Simulation summary

1. Cd$_{2}$Mn$_{5}$Fe$_{2}$S$_{10}$ [C2]: r²SCAN+rVV10 unit cell volume (38 atoms) 826.9 Å³
2. LaCoC [P21/c]: SevenNet-0 (machine-learned potential) unit cell volume 192.6 Å³, number of atoms in the cell 12, volume per atom 16.05 Å³
3. MgCdS2 [Cm]: r²SCAN0 unit cell volume 380.1 Å³, number of formula units Z 4
4. BiTe4I [P3m1]: r2SCAN meta-GGA unit cell volume (Z = 1) 228.5 Å³, volume per atom 38.08 Å³
5. ScZrH$_{3}$ [P4/nmm]: r2SCAN meta-GGA unit cell volume 107.2 Å³, number of formula units Z 2
6. KVTeO$_{6}$ [P2$_{1}$/m]: r²SCAN+U unit cell volume (18 atoms) 281.9 Å³, volume per atom 15.66 Å³
7. BaSn$_{3}$S$_{4}$ [Cm]: r²SCAN+rVV10 unit cell volume 419.8 Å³, number of atoms in the cell 16
8. strontium dihydroxide [Pnma]: vdW-DF2 unit cell volume (Z = 4) 252.2 Å³, volume per atom 12.61 Å³
9. TaNbC [P3m1]: rVV10 unit cell volume (Z = 1) 43.21 Å³
10. Ru$_{8}$Si [I4/mmm]: r2SCAN meta-GGA unit cell volume (18 atoms) 242.6 Å³
11. FeCo$_{8}$Se$_{8}$ [Fm$\bar{3}$m]: DFT (PBE) unit cell volume (68 atoms) 1097 Å³, volume per atom 16.13 Å³
12. CsKTcI6 [P312]: r²SCAN+rVV10 unit cell volume (9 atoms) 439.9 Å³, volume per atom 48.88 Å³
13. InMn$_{4}$NiSe$_{8}$ [F$\bar{4}$3m]: PET-OMat-S (machine-learned potential) unit cell volume (56 atoms) 1224 Å³
14. Ag$_{7}$Zn$_{2}$In$_{2}$ [Imm2]: r2SCAN meta-GGA unit cell volume (Z = 2) 398.2 Å³
15. ordered Sn$_{0.1}$Ge$_{0.2}$Si$_{0.7}$ [R3m]: PET-OMat-S (machine-learned potential) unit cell volume (hexagonal axes) 672.0 Å³, number of atoms in the cell 30
16. Pr$_{2}$OBr$_{2}$ [P$\bar{4}$m2]: rev-vdW-DF2 unit cell volume 119.6 Å³, number of atoms in the cell 5, volume per atom 23.92 Å³
17. Zn$_{3}$S$_{2}$Se [P3m1]: DFT (PBEsol) unit cell volume (Z = 2) 243.4 Å³, volume per atom 20.28 Å³
18. Mg$_{2}$ThSe$_{4}$ [Cccm]: r²SCAN+rVV10 unit cell volume (Z = 4) 699.4 Å³, volume per atom 24.98 Å³
19. Ir$_{2}$Al$_{2}$Ge [P$\bar{3}$m1]: r2SCAN meta-GGA unit cell volume 77.85 Å³, number of atoms in the cell 5, volume per atom 15.57 Å³
20. Hf$_{3}$SiO$_{8}$ [P$\bar{4}$3m]: r²SCAN-L unit cell volume 124.2 Å³, number of atoms in the cell 12, volume per atom 10.35 Å³
21. RuIr [P$\bar{3}$m1]: PET-OMAD-S (machine-learned potential) unit cell volume (4 atoms) 54.64 Å³
22. Cu3Al4 [C2/m]: r2SCAN meta-GGA unit cell volume 191.5 Å³, number of atoms in the cell 14
23. ScAgGe [P-62m]: r2SCAN meta-GGA unit cell volume 165.4 Å³, number of atoms in the cell 9
24. Zr$_{2}$PSe$_{2}$ [C2/m]: HSE06+D3(BJ) unit cell volume (10 atoms) 208.5 Å³